Calculations on InHf2P3O12 [R-3c] with r2SCAN yield a conduction-band effective mass of 3.00 m0.
Calculations on Nb5Ge3 [I4/mcm] with r2SCAN yield a % change in a per 1% change in cell volume of 0.32 and a percent change in lattice parameter c per 1% change in volume of 0.37.
With r2SCAN, we obtain for the barium hafnium titanium nitride Ba2HfTiN4 [P4mm] (evaluated at temperature T = 600 K) a phononic part of the thermal conductivity for heat flow along the crystallographic a axis of 3.8 W/m·K, a b-axis lattice thermal conductivity of 3.8 W/m·K and a lattice thermal conductivity along [001] of 2.4 W/m·K.
Calculations on the scandium indium tin chloride ScInSn2Cl8 [P-1] with r²SCAN+rVV10 yield an occupation n_3d per Sc atom of 1.5, an occupation n_5s per In atom of 2.0, an In 5s-band center vs. VBM (occupied states) of -1.81 eV, an occupation n_5p per In atom of 0.7, an occupation n_5s per Sn atom of 1.9 and a Sn 5s-band center vs. VBM (occupied states) of -4.80 eV.
With RPBE, we obtain for a (102) slab of manganese nickel phosphide Mn3NiP2 [Pmc21] a RPBE adsorption energy of N of -0.19 eV.
With HSE06, we obtain for TaNb2Cr2Mo [Cmmm] (-1.2% biaxial strain in the (010) plane) a DOS within ~0.2 eV of E_F of 0.572 states/eV per atom, an energy relative to the unstrained structure of 6.244 meV atom⁻¹ and an average in-plane stress (σ_xx + σ_yy)/2 (tensile > 0) of -5.654 GPa.
Calculations on magnesium hexafluorostannate [P312] with r2SCAN yield an energy above the convex hull of 17 meV atom⁻¹, an atomization energy per atom of 4.44 eV/atom, a ρ_calc of 4.29 g/cm³ and a formation energy with SOC of -3.151 eV/atom.
Calculations on a (111) slab of lanthanum copper oxide LaCu2O4 [C2/c] (Cu-terminated, with O beneath, from the bulk band edges) with r2SCAN yield a surface ionisation energy of 5.0 eV.
Calculations on CrAsTe [Pca21] with r2SCAN yield a C44 of 47.9 GPa, a C55 of 48.7 GPa and a C66 of 47.5 GPa.
With MS2, we obtain for chromium gallium carbide [P63/mmc] an atomic volume of 12 Å³ per atom.
Calculations on P-site Se (SeP) in silver phosphide AgP15 [P-1] (Wyckoff 2i, at 0.37 0.55 0.63 in direct coordinates) with r²SCAN+rVV10 with HSE06 band edges yield a PL band width W(300 K) for hole capture by the 0 state of 0.38 eV.
Calculations on a dilute Ni impurity in magnesium palladium antimonide MgPd2Sb [Fm-3m] with r2SCAN (remark: it replaces Pd; with a chemical potential of -0.49 eV for the replaced atom) yield an impurity solution energy relative to its pure element of 0.41 eV.